First-principles data

Se on Zn's site in Zn2SeS (space group P-4m2) was studied in DD-RSH-CAM (remark: further charges may be stable), where its E(1+/2+) - E_VBM equals 0.47 eV, its E_CBM - E(1+/2+) equals 2.91 eV, its E(0/1+) - E_VBM equals 0.89 eV, its E_CBM - E(0/1+) equals 2.49 eV, its E(2-/0) - E_VBM equals 2.44 eV and its E_CBM - E(2-/0) equals 0.94 eV.
A silicon-on-phosphorus antisite in magnesium silicon phosphide (space group Pna2₁, no. 33) (Wyckoff position 4a (0.1, 0.15, 0.4)) was studied in DD-RSH-CAM, where its E(0/1+) - E_VBM equals 0.61 eV, its E_CBM - E(0/1+) equals 2.11 eV, its E(1-/0) - E_VBM equals 1.24 eV and its E_CBM - E(1-/0) equals 1.48 eV.
Substitutional niobium on the molybdenum site in BaMo₄O₈(PO₄)₂ (space group I4̄2m, no. 121) was studied in HSE, where its E(0/1+) - E_VBM equals 0.77 eV, its E_CBM - E(0/1+) equals 2.45 eV, its E(1-/0) - E_VBM equals 2.33 eV and its E_CBM - E(1-/0) equals 0.88 eV.
A nitrogen-on-boron antisite in h-boron nitride was studied in HSE (remark: the host may rearrange around N_B(-1)), where its E(1-/0) - E_VBM equals 5.22 eV and its E_CBM - E(1-/0) equals 0.33 eV.
Within r2SCAN+rVV10 with HSE06 band edges, H vacancy in C12H10MgO5S (space group C2/c) (site 8f at 0.19 0.31 0.2) is found to have an E(1-/0) - E_VBM of 2.96 eV and an E_CBM - E(1-/0) of 1.22 eV.
N on O's site in CaIn2O4 (space group Fd-3m) was studied in r2SCAN with HSE06 band edges, where its E(0/1+) - E_VBM equals 1.02 eV and its E_CBM - E(0/1+) equals 2.54 eV.
Within r2SCAN with HSE06 band edges, Mg on Sc's site in Li2ScIO6 (space group R3) (remark: further charges may be stable) is found to have an E(1-/0) - E_VBM of 1.36 eV and an E_CBM - E(1-/0) of 3.31 eV.
Li on Be's site in MgBe2Te3 (space group Cc) (site 4a at 0.5 0.24 0.99) was studied in r2SCAN+rVV10 with HSE06 band edges, where its E(1-/0) - E_VBM equals 0.09 eV and its E_CBM - E(1-/0) equals 2.67 eV.
A missing sulfur atom in spinel magnesium scandium sulfide was studied in DD-RSH-CAM (remark: further charges may be stable), where its E(0/2+) - E_VBM equals 2.65 eV and its E_CBM - E(0/2+) equals 0.59 eV.
Within DD-RSH-CAM, interstitial Ta in M'-LuTaO4 (space group P2/c) is found to have an E(4+/5+) - E_VBM of 3.72 eV, an E_CBM - E(4+/5+) of 3.23 eV, an E(3+/4+) - E_VBM of 3.80 eV, an E_CBM - E(3+/4+) of 3.16 eV, an E(2+/3+) - E_VBM of 4.33 eV and an E_CBM - E(2+/3+) of 2.62 eV.
Within HSE, substitutional sulfur on the oxygen site next to a gallium self-interstitial in β-gallia (remark: S_O–Ga_i(+7) may not be converged; S_O–Ga_i(+5) may not be converged) is found to have an E(5+/7+) - E_VBM of 0.41 eV and an E_CBM - E(5+/7+) of 3.77 eV.
Substitutional nitrogen on the tellurium site in Cu₂CdGeTeSe₃ (space group Cm, no. 8) was studied in HSE, where its E(1-/0) - E_VBM equals 0.04 eV and its E_CBM - E(1-/0) equals 0.76 eV.
Within HSE, an oxygen self-interstitial in Ag₅(PO₄)Se (space group P4/nmm, no. 129) is found to have an E(0/1+) - E_VBM of 0.06 eV and an E_CBM - E(0/1+) of 1.29 eV.
Substitutional aluminum on the yttrium site next to substitutional germanium on the yttrium site in C-type yttrium(III) oxide was studied in r²SCAN (remark: the host may rearrange around Al_Y–Ge_Y(+3)), where its E(2+/3+) - E_VBM equals -0.23 eV.
Substitutional fluorine on the sulfur site in platinum(IV) sulfide (space group R3̄m, no. 166) was studied in r2SCAN+rVV10 with HSE06 band edges, where its E(0/1+) - E_VBM equals 1.15 eV, its E_CBM - E(0/1+) equals 0.93 eV, its E(1-/0) - E_VBM equals 1.75 eV and its E_CBM - E(1-/0) equals 0.32 eV.
Within DD-RSH-CAM, a calcium-on-tungsten antisite in scheelite-type calcium tungsten oxide (remark: further charges may be stable) is found to have an E(1-/0) - E_VBM of 3.16 eV, an E_CBM - E(1-/0) of 4.18 eV, an E(2-/1-) - E_VBM of 3.87 eV, an E_CBM - E(2-/1-) of 3.47 eV, an E(4-/2-) - E_VBM of 3.98 eV and an E_CBM - E(4-/2-) of 3.36 eV.
Substitutional cobalt on the vanadium site in orthorhombic vanadia (space group Pmmn, no. 59) was studied in r2SCAN+rVV10 with HSE06 band edges (remark: further charges may be stable), where its E(3+/4+) - E_VBM equals 0.65 eV, its E_CBM - E(3+/4+) equals 2.61 eV, its E(2+/3+) - E_VBM equals 1.35 eV, its E_CBM - E(2+/3+) equals 1.91 eV, its E(0/2+) - E_VBM equals 1.66 eV and its E_CBM - E(0/2+) equals 1.61 eV.
Within r2SCAN+rVV10 with HSE06 band edges, a missing arsenic atom in arsenic(III) selenide (space group P1̄, no. 2) (lattice site 2i, frac. coords [0.06, 0.13, 0.16]) (remark: further charges may be stable; From another starting structure this defect rearranged the whole cell, so a lower form exists, its energies are upper limits, and its levels may be wrong) is found to have an E(0/1+) - E_VBM of 0.50 eV, an E_CBM - E(0/1+) of 1.40 eV, an E(1-/0) - E_VBM of 0.59 eV, an E_CBM - E(1-/0) of 1.31 eV, an E(3-/1-) - E_VBM of 1.69 eV and an E_CBM - E(3-/1-) of 0.21 eV.
Hydrogen at an interstitial site in Mg₃Se₂S (space group Cc, no. 9) was studied in HSE, where its E(1-/1+) - E_VBM equals 2.09 eV and its E_CBM - E(1-/1+) equals 1.76 eV.
Within HSE, a missing vanadium atom in wakefieldite (yttrium orthovanadate) (remark: further charges may be stable) is found to have an E(4-/3-) - E_VBM of 3.98 eV, an E_CBM - E(4-/3-) of 0.60 eV, an E(5-/4-) - E_VBM of 4.19 eV and an E_CBM - E(5-/4-) of 0.38 eV.
Within PBE0, In on Hf's site next to N on O's site in monoclinic HfO2 (space group P21/c) is found to have an E(3+/4+) - E_VBM of 1.11 eV, an E(1+/3+) - E_VBM of 1.98 eV and an E(2-/1+) - E_VBM of 2.49 eV.
Substitutional lithium on the strontium site in SrZn₂(AsO₄)₂ (space group P2₁/c, no. 14) was studied in DD-RSH-CAM, where its E(0/1+) - E_VBM equals 2.54 eV, its E_CBM - E(0/1+) equals 5.16 eV, its E(1-/0) - E_VBM equals 2.70 eV and its E_CBM - E(1-/0) equals 5.00 eV.
Substitutional tellurium on the antimony site in SrAl₂Sb₂O₇ (space group R32, no. 155) was studied in DD-RSH-CAM, where its E(3-/2-) - E_VBM equals 5.15 eV and its E_CBM - E(3-/2-) equals 0.53 eV.
N on S's site in CuZn2AlS4 (space group I-42m) was studied in DD-RSH-CAM (remark: further charges may be stable), where its E(1-/0) - E_VBM equals 2.04 eV and its E_CBM - E(1-/0) equals 1.89 eV.